Computed values

formula	symmetry	case	method	remark	result
tetragonal Hg3BeTe4	No. 121	negative charge carriers (e⁻)	r²SCAN+SOC	The undoped crystal's own electrons and holes change the coefficient by 10 μV/K or more up to 10¹⁸ per cm³ at 600 K and up to 10¹⁸ at 900 K, and the second set's often at heavier doping and lower temperature too. Those values hang on the gap, and on giving electrons and holes the same relaxation time. r2SCAN usually makes a gap too narrow. HSE06 gives these bands a gap of 0.60 eV	highest power factor over relaxation time (with a coefficient of at least 100 microvolt per K, 600 K) 2.0 ×10¹⁰ W/(m K² s)
hexagonal Y3CuGeS7	No. 173	holes in the valence band	r²SCAN+SOC	-	highest power factor over relaxation time (300 K) 6.8 ×10¹⁰ W/(m K² s); highest power factor over relaxation time (600 K) 9.8 ×10¹⁰ W/(m K² s); highest power factor over relaxation time (900 K) 10 ×10¹⁰ W/(m K² s)
keutschite (AgCu2AsS4)	-	holes in the valence band	r²SCAN+SOC	The undoped crystal's own electrons and holes change the coefficient by 10 μV/K or more up to 10¹⁹ per cm³ at 600 K and up to 10²⁰ at 900 K, and the second set's often at heavier doping and lower temperature too. Those values hang on the gap, and on giving electrons and holes the same relaxation time. r2SCAN usually makes a gap too narrow. HSE06 gives these bands a gap of 1.21 eV	highest power factor over relaxation time (with a coefficient of at least 100 microvolt per K, 300 K) 16 ×10¹⁰ W/(m K² s)
NiAs-type MgSe	-	holes in the valence band	HSE06+SOC	-	highest power factor over relaxation time (300 K) 8.7 ×10¹⁰ W/(m K² s); highest power factor over relaxation time (600 K) 25 ×10¹⁰ W/(m K² s); highest power factor over relaxation time (900 K) 47 ×10¹⁰ W/(m K² s)
Cu2Ga2Te3S	C2	electrons	HSE06+SOC	-	highest power factor over relaxation time (300 K) 7.0 ×10¹⁰ W/(m K² s); highest power factor over relaxation time (600 K) 24 ×10¹⁰ W/(m K² s); highest power factor over relaxation time (900 K) 44 ×10¹⁰ W/(m K² s)
Ga4SbAs3	P-43m	electrons	r²SCAN+SOC	The undoped crystal's own electrons and holes change the coefficient by 10 μV/K or more up to 10¹⁸ per cm³ at 900 K, and the second set's often at heavier doping and lower temperature too. Those values hang on the gap, and on giving electrons and holes the same relaxation time. r2SCAN usually makes a gap too narrow. HSE06 gives these bands a gap of 0.69 eV	highest power factor over relaxation time (300 K) 3.7 ×10¹⁰ W/(m K² s); highest power factor over relaxation time (600 K) 14 ×10¹⁰ W/(m K² s); highest power factor over relaxation time (900 K) 31 ×10¹⁰ W/(m K² s)
trigonal CaSbAsO6	No. 163	negative charge carriers (e⁻)	r²SCAN+SOC	-	highest power factor over relaxation time (300 K) 2.8 ×10¹⁰ W/(m K² s); highest power factor over relaxation time (600 K) 7.7 ×10¹⁰ W/(m K² s); highest power factor over relaxation time (900 K) 14 ×10¹⁰ W/(m K² s)
Tl2PbZrSe4	C2/c	electrons	HSE06+SOC	-	highest power factor over relaxation time (with a coefficient of at least 100 microvolt per K, 300 K) 2.5 ×10¹⁰ W/(m K² s); highest power factor over relaxation time (with a coefficient of at least 100 microvolt per K, 600 K) 7.8 ×10¹⁰ W/(m K² s)
Sr2InF7	P21/c	holes	r²SCAN+SOC	The holes are so heavy that they may hop rather than move in bands, which the calculation assumes	highest power factor over relaxation time (900 K) 1.9 ×10¹⁰ W/(m K² s)
SrMg(SO4)2	R-3	holes	r²SCAN+SOC	The holes are so heavy that they may hop rather than move in bands, which the calculation assumes	highest power factor over relaxation time (300 K) 18 ×10¹⁰ W/(m K² s); highest power factor over relaxation time (600 K) 23 ×10¹⁰ W/(m K² s); highest power factor over relaxation time (900 K) 22 ×10¹⁰ W/(m K² s)
Ca4PdO6	R-3c	electrons	HSE06+SOC	-	highest power factor over relaxation time (300 K) 17 ×10¹⁰ W/(m K² s); highest power factor over relaxation time (600 K) 33 ×10¹⁰ W/(m K² s); highest power factor over relaxation time (900 K) 39 ×10¹⁰ W/(m K² s)
monoclinic Pb2O(OH)I	No. 12	negative charge carriers (e⁻)	HSE06+SOC	-	highest power factor over relaxation time (300 K) 6.5 ×10¹⁰ W/(m K² s); highest power factor over relaxation time (600 K) 19 ×10¹⁰ W/(m K² s); highest power factor over relaxation time (900 K) 28 ×10¹⁰ W/(m K² s)
Sb2Se3	C2/m	electrons	r²SCAN+SOC	The undoped crystal's own electrons and holes change the coefficient by 10 μV/K or more up to 10¹⁸ per cm³ at 600 K and up to 10¹⁹ at 900 K, and the second set's often at heavier doping and lower temperature too. Those values hang on the gap, and on giving electrons and holes the same relaxation time. r2SCAN usually makes a gap too narrow. HSE06 gives these bands a gap of 0.75 eV	highest power factor over relaxation time (300 K) 16 ×10¹⁰ W/(m K² s); highest power factor over relaxation time (600 K) 35 ×10¹⁰ W/(m K² s); highest power factor over relaxation time (900 K) 51 ×10¹⁰ W/(m K² s)
monoclinic Ag2Mo3Te3O16	No. 5	negative charge carriers (e⁻)	HSE06+SOC	-	highest power factor over relaxation time (300 K) 5.5 ×10¹⁰ W/(m K² s); highest power factor over relaxation time (600 K) 7.1 ×10¹⁰ W/(m K² s); highest power factor over relaxation time (900 K) 7.0 ×10¹⁰ W/(m K² s)
PrTeCl	P4/nmm	electrons	r²SCAN+SOC	The undoped crystal's own electrons and holes change the coefficient by 10 μV/K or more up to 10¹⁸ per cm³ at 600 K and up to 10¹⁹ at 900 K, and the second set's often at heavier doping and lower temperature too. Those values hang on the gap, and on giving electrons and holes the same relaxation time. r2SCAN usually makes a gap too narrow. In the DFT code and without spin-orbit coupling, HSE06 gives these bands a gap of 1.01 eV	highest power factor over relaxation time (300 K) 3.0 ×10¹⁰ W/(m K² s); highest power factor over relaxation time (600 K) 8.2 ×10¹⁰ W/(m K² s); highest power factor over relaxation time (900 K) 15 ×10¹⁰ W/(m K² s)
tetragonal La2Ag2O2SeS	No. 99	negative charge carriers (e⁻)	HSE06+SOC	-	highest power factor over relaxation time (300 K) 2.2 ×10¹⁰ W/(m K² s); highest power factor over relaxation time (600 K) 5.9 ×10¹⁰ W/(m K² s); highest power factor over relaxation time (900 K) 9.6 ×10¹⁰ W/(m K² s)
monoclinic SrZnTeO5	No. 15	holes in the valence band	r²SCAN+SOC	-	highest power factor over relaxation time (300 K) 22 ×10¹⁰ W/(m K² s); highest power factor over relaxation time (600 K) 32 ×10¹⁰ W/(m K² s); highest power factor over relaxation time (900 K) 32 ×10¹⁰ W/(m K² s)
monoclinic Pb(SeO3)2	No. 14	holes in the valence band	r²SCAN+SOC	-	highest power factor over relaxation time (300 K) 6.9 ×10¹⁰ W/(m K² s); highest power factor over relaxation time (600 K) 14 ×10¹⁰ W/(m K² s); highest power factor over relaxation time (900 K) 18 ×10¹⁰ W/(m K² s)
tetragonal ZrO2	-	holes in the valence band	r²SCAN+SOC	-	highest power factor over relaxation time (300 K) 49 ×10¹⁰ W/(m K² s); highest power factor over relaxation time (600 K) 89 ×10¹⁰ W/(m K² s); highest power factor over relaxation time (900 K) 110 ×10¹⁰ W/(m K² s)
Zn3Se2S	Cc	holes	r²SCAN+SOC	-	highest power factor over relaxation time (with a coefficient of at least 100 microvolt per K, 300 K) 7.9 ×10¹⁰ W/(m K² s)
orthorhombic Ag2ZnScF7	No. 44	holes in the valence band	HSE06+SOC	The holes are so heavy that they may hop rather than move in bands, which the calculation assumes	highest power factor over relaxation time (300 K) 4.4 ×10¹⁰ W/(m K² s); highest power factor over relaxation time (600 K) 3.4 ×10¹⁰ W/(m K² s); highest power factor over relaxation time (900 K) 2.6 ×10¹⁰ W/(m K² s)
PbZr3O8	I-42m	holes	HSE06+SOC	-	highest power factor over relaxation time (300 K) 11 ×10¹⁰ W/(m K² s); highest power factor over relaxation time (600 K) 32 ×10¹⁰ W/(m K² s); highest power factor over relaxation time (900 K) 45 ×10¹⁰ W/(m K² s)
orthorhombic BaLaCuTe2Se	No. 63	negative charge carriers (e⁻)	r²SCAN+SOC	The undoped crystal's own electrons and holes change the coefficient by 10 μV/K or more up to 10¹⁸ per cm³ at 900 K, and the second set's often at heavier doping and lower temperature too. Those values hang on the gap, and on giving electrons and holes the same relaxation time. r2SCAN usually makes a gap too narrow. HSE06 gives these bands a gap of 1.22 eV	highest power factor over relaxation time (300 K) 3.4 ×10¹⁰ W/(m K² s); highest power factor over relaxation time (600 K) 9.3 ×10¹⁰ W/(m K² s); highest power factor over relaxation time (900 K) 16 ×10¹⁰ W/(m K² s)
BaVO2(PO4)	P21/c	holes	r²SCAN+SOC	-	highest power factor over relaxation time (300 K) 4.6 ×10¹⁰ W/(m K² s); highest power factor over relaxation time (600 K) 5.8 ×10¹⁰ W/(m K² s); highest power factor over relaxation time (900 K) 6.4 ×10¹⁰ W/(m K² s)